Crystal, Space group, Theory, Vibrational entropy S_vib at T = 50 K [J/(mol K)], Vibrational entropy S_vib at T = 100 K [J/(mol K)], Vibrational entropy S_vib at T = 200 K [J/(mol K)], Vibrational entropy S_vib at T = 298 K [J/(mol K)], Vibrational entropy S_vib at T = 600 K [J/(mol K)], Vibrational entropy S_vib at T = 1000 K [J/(mol K)]
quadruple perovskite YCu₃Fe₄O₁₂, Im3̄, r²SCAN+U, 14, 74, 222, 358, 656, 900
CsLaS2, R-3m, r²SCAN+rVV10, 25.2, 63.6, 120.4, 157.6, 225.6, 276.0
Ti3O3N2, Cmc21, DFT-r2SCAN, 4.0, 22.4, 76.0, 126.4, 242.4, 338.4
CdAu₂F₈, P4/mcc, DFT-r2SCAN, 42, 109, 224, 310, 484, 619